Calculated properties

r2SCAN+rVV10 gives the (011) C₉H₉ClCuN₅ surface in P1̄, triclinic (top layer H, then half a plane of H and C, from the bulk band edges) a surface IP of 5.62 eV.
HSE06 hybrid DFT gives the (011) chromium nitride surface in Immm, orthorhombic (top layer half a plane of N, then Cr, from the bulk band edges) a surface IP of 6.73 eV.
r2SCAN meta-GGA predicts that a (010) slab of calcium neodymium tantalum oxide (Ca₂NdTaO₆) in Pc, monoclinic (remark: 4f levels left out) has a surface IP of 5.86 eV.
r2SCAN+rVV10 predicts that the (111) C₁₀H₈CoN₆O₄S₂ surface in P1̄, triclinic (top layer H (out of CHN), then H and C, from the bulk band edges) has a surface IP of 5.24 eV.
HSE06 hybrid DFT predicts that the (010) AgHgAsS₃ surface in Cc, monoclinic (top layer S, then Hg, from the bulk band edges) has a surface IP of 6.51 eV.
HSE06 hybrid DFT gives a (010) slab of yttrium gallium sulfide (Y₅GaS₉) in P1̄, triclinic (top layer half a plane of S, then S, from the bulk band edges) a surface IP of 7.40 eV.
HSE06 hybrid DFT gives the (101) chalcopyrite silver aluminum sulfide surface in I4̄2d, tetragonal (top layer Ag, then S, from the bulk band edges) a surface IP of 6.56 eV.
HISS+SOC predicts that a (100) slab of scandium indium gallium nitride (Sc₂In₃GaN₆) in C2/m, monoclinic (4.8 Å slab) has a surface IP of 4.00 eV.
HSE06 hybrid DFT predicts that a (211̄) slab of indium gallium oxide (In₇GaO₁₂) in C2/c, monoclinic (top layer 3 O, then 2 O, from the bulk band edges) has a surface IP of 7.52 eV.
HSE06 hybrid DFT predicts that the (100) surface of GeSi3 in P-4m2 (ending in half a plane of Si over GeSi, from the bulk band edges) has a surface IP of 5.47 eV.
HSE06 hybrid DFT predicts that the (20-1) surface of Sr2In2O5 in C2/m (ending in half a plane of O over Sr, from the bulk band edges) has a surface IP of 4.00 eV.
r2SCAN+rVV10 predicts that the (001) Na₄CuSc₂In₃ZrS₁₂ surface in C2/m, monoclinic has a surface IP of 6.16 eV.
HSE06 hybrid DFT gives a (101) slab of silver cadmium gallium sulfide (AgCd₂GaS₄) in I4̄2m, tetragonal (top layer half a plane of Ag, then S, from the bulk band edges) a surface IP of 6.45 eV.
HSE06 hybrid DFT predicts that the (201̄) Zr₂O(AsO₄)₂ surface in C2/m, monoclinic (top layer O, then O and As, from the bulk band edges) has a surface IP of 9.24 eV.
r2SCAN meta-GGA predicts that the (110) calcium titanium silicate surface in C2/c, monoclinic (top layer O, then CaSiO, from the bulk band edges) has a surface IP of 7.97 eV.
DFT (PBEsol) gives a (110) slab of cadmium mercury telluride (CdHgTe₂) in I4̄2d, tetragonal (9.2 Å slab) a surface IP of 5.07 eV.